[r2SCAN with HSE06 band edges] CdMgSi₂P₄ [No. 82], Co_Mg defect: zero-phonon line (ZPL) for hole capture at q = -1 = 1.59 eV, Franck–Condon shift for hole capture at charge -1 = 0.20 eV, avg. phonon energy (h⁺ capture at q = -1) = 33 meV, Huang–Rhys factor (lower bound) for hole capture in the -1 charge state = 6.2, classical activation energy for non-radiative capture of a hole by the defect with charge -1 = 2.39 eV, luminescence peak if a centre of charge -1 captures a hole radiatively = 1.39 eV
[r²SCAN] AlCu [No. 191] (remark: metallic, and in good metals electrons carry most of the heat): Pugh's ratio B/G = 1.89, compressional wave velocity = 6.25 km s⁻¹, v_t = 3.48 km s⁻¹, mean acoustic wave velocity = 3.88 km s⁻¹, characteristic Debye temperature Θ = 469 K, minimum lattice thermal conductivity κ_min = 1.2 W m⁻¹ K⁻¹
[r2SCAN+rVV10] GaCeCsSe₄ [No. 11]: average volume per atom = 30 Å^3/atom
[r2SCAN with HSE06's shift] amorphous Se₈₆In₁₄ (remark: a learned potential made the glass): refractive index at 1550 nm = 2.784
[r2SCAN+rVV10] Sr4SbTe2Br [I4/mmm]: shortest Sr–Sb bond length = 3.21 Å, shortest Sr–Br bond length = 3.30 Å, shortest Sr–Te bond length = 3.30 Å
[r²SCAN] ZrAg4Zn5 [P4/mmm]: Zr 4d PDOS at E_F (states/eV/Zr atom) = 1.29, Ag 4d PDOS at E_F (states/eV/Ag atom) = 0.037, Zn 3d PDOS at E_F (states/eV/Zn atom) = 0.008
[r2SCAN+rVV10] BiSr₅As₂ [No. 140]: V_zz(Bi) = -7.93 ×10²¹ V/m², (V_xx − V_yy)/V_zz at the Bi site = 0.00, magnitude of the Bi quadrupole coupling constant = 80.9 MHz, highest NQR transition frequency for Bi = 13.5 MHz, V_zz(As) = -4.35 ×10²¹ V/m², (V_xx − V_yy)/V_zz at the As site = 0.38
[r²SCAN] InPd₁₅Sc₄ [No. 123]: average interband dielectric loss factor ε″ over the 800–2500 nm band = 20
[r2SCAN + spin-orbit coupling] Fe4Rh4Pd5 [I4/m]: magnetization due to electron spin = 1.22 T
[r²SCAN] AgY₅S₈ [No. 82]: high-frequency relative permittivity = 7.58, ε_ionic = 16.5, index of refraction = 2.75, linear birefringence = 0.017, below-bandgap Fresnel reflectance = 0.218, optical polarizability = 47.7 Å³ per formula unit
[r2SCAN+rVV10] K2PbBi2 [C2/m]: V_zz(Pb) = -11.2 ×10²¹ V/m², (V_xx − V_yy)/V_zz at the Pb site = 0.44
[r²SCAN] Pt₉PdSc₂ [No. 123]: magnitude of the Pd quadrupole coupling constant = 49.3 MHz, highest NQR transition frequency for Pd = 14.8 MHz